{"formula": "Bi3SbGeTe7", "sg": "P-3m1", "case": "configurationally random alloy", "xc": "HSE06", "calculated gap bowing [eV]": -0.02}